Computed values

Crystal & Space group & Theory & μ$_{0M}$ [T] & Electron spin polarisation at ε$_F$ [%] \\
\hline
chromium(III) selenide & P$\bar{3}$1c & r²SCAN & 0.68 & 100 \\
Y$_2$Co$_5$Ga$_2$ & R$\bar{3}$m & r²SCAN & 0.22 & -19 \\
Mn$_3$Ni$_9$Ga$_4$ & Pm$\bar{3}$m & r²SCAN & 0.94 & -39 \\
Sc$_2$S & P6$_3$/mmc & r²SCAN & 0.27 & -54 \\